First-principles data

According to r2SCAN+rVV10 with HSE06 band edges, the Ni(111)–CdF2(110) interface has an electron barrier of 0.57 eV.

At the r2SCAN level, tetragonal Pt3CaP (P4mm, tetragonal) shows a permittivity at 633 nm (ε1) of -8.8 and a permittivity at 633 nm (ε2) of 21.

At the the study of a defect (r2SCAN, against HSE06's band edges, with one trapped carrier's self-interaction removed) level, F_{i} in orthorhombic AlGaBeO4 (Pnma, orthorhombic) shows a defect's formation energy in mid-gap, under the growth that favours it of 3.72 eV and a mid-gap cost of interstitial F from its element of 0.78 eV.

According to rVV10, triclinic Sn4H6Cl10Si4 (P-1, triclinic) has a formation energy of -0.57 eV per atom.

At the r2SCAN level, tetragonal Sn3AgPt4Ca2 (P-4m2, tetragonal) (remark: elastically unstable) shows an elastic constant (C11) of 97.1 GPa, an elastic constant (C12) of 74.2 GPa, an elastic constant (C13) of 110 GPa, an elastic constant (C33) of 153 GPa, an elastic constant (C44) of 23.4 GPa and an elastic constant (C66) of -5.1 GPa.

At the HSE06+D3(BJ) level, SnGe7As8Se8 (P2) shows a computed band gap of 2.26 eV.

According to r2SCAN, triclinic Mn3Nd2Sb4S12 (P-1, triclinic) (remark: has imaginary modes) has a most imaginary phonon frequency of -26 cm-1, a highest phonon frequency of 340 cm-1 and a highest longitudinal phonon frequency at gamma of 339 cm-1.

According to HSE06, rhombohedral NiTi3Sn2P6O24 (R3, rhombohedral) has an electronic permittivity of 3.46, a refractive index of 1.86, a birefringence of 0.033, a reflectance below the gap of 0.090 and an electronic polarisability of 50.2 Å³ per formula unit.